Calculated properties

| crystal | space group | case | functional | result |
|---|---|---|---|---|
| Hf3Fe4Al | P4/mmm | - | DFT (r2SCAN) | plasma frequency 3.09 eV; rms Fermi velocity 4.18 ×10⁵ m/s; resistivity times mean free path 23.8 ×10⁻¹⁶ Ω m²; lowest plasma frequency 1.20 eV; highest plasma frequency 3.69 eV; resistivity times mean free path along best axis 17.3 ×10⁻¹⁶ Ω m² |
| Ta4CoRh5 | P-1 | - | DFT (r2SCAN) | mean Bader basin volume (Ta) 13.4 Å³; mean Bader basin volume (Co) 12.8 Å³; mean Bader basin volume (Rh) 16.7 Å³ |
| Ca2AuAl3 | P63/mmc | - | DFT (r2SCAN) | nearest neighbours (Au–Al) 2.77 Å; nearest neighbours (Ca–Al) 3.21 Å |
| ZnO2 | Pa-3 | (001) surface, 9.8 Å film | hybrid DFT (HSE06) | surface energy 0.64 J/m² |
| ordered Mg0.25Hg0.75Se | P-43m | - | HSE06+SOC | undoped carriers of each sign (600 K) 2.2e+16 per cm³; undoped carriers of each sign (900 K) 3.6e+17 per cm³ |
| CaPdCd | Pnma | - | DFT (r2SCAN) | width of hyperbolic range 0.00 eV; mean interband ε2 from 800 to 2500 nm 34 |
| skippenite (Bi2TeSe2) | R-3m | Bi-site vanadium | the study of a defect in HSE06 (with r²SCAN+rVV10's lattice and size correction) | defect's acceptor level by HSE06, above the valence-band top 0.56 eV; defect's deepest level by HSE06, from the nearer band edge 0.56 eV |
| BiN3S4Cl4 | P-1 | - | r²SCAN+rVV10 | electron effective mass 10.00 electron masses |